{"compound": "VAt3", "space_group": "P63/mcm", "method": "r2SCAN+rVV10", "unit cell volume [Å³]": 299.3, "number of formula units Z": 2}
{"compound": "C4H8N2O2S", "space_group": "P-1", "method": "r2SCAN+D3(BJ)", "unit cell volume (Z = 2) [Å³]": 315.1}
{"compound": "intermetallic CaBi2", "space_group": "Cmcm", "method": "r2SCAN+D3", "conventional cell volume (12 atoms) [Å³]": 364.3, "volume per atom [Å³]": 30.36}
{"compound": "B2 ScAg", "space_group": "Pm-3m", "method": "PBE", "cell volume V [Å³]": 40.66, "number of atoms in the cell": 2}
{"compound": "AgCuZnSiSe4", "space_group": "I-4", "method": "HSE06", "cell volume (Z = 2) [Å³]": 367.0, "volume per atom [Å³]": 22.94}
{"compound": "Cu3Au-type HfIr3", "method": "HSE06", "unit cell volume (4 atoms) [Å³]": 60.74}
{"compound": "iron nitride Fe3N2", "space_group": "R-3c", "method": "HSE06", "volume of the unit cell (hexagonal axes) [Å³]": 250.5, "number of formula units Z": 6, "volume per atom [Å³]": 8.350}
{"compound": "cadmium monoxide (CdO)", "space_group": "F-43m", "method": "PET-OMat-S (machine-learned potential)", "unit-cell volume [Å³]": 136.7, "number of formula units Z": 4}